Calculated properties

compound & space group & functional & unit cell volume (Z = 2) [Å³] & volume per atom [Å³] \\
\hline
BaVAsO₆ & P-31c & HSE & 245.8 & 13.66 \\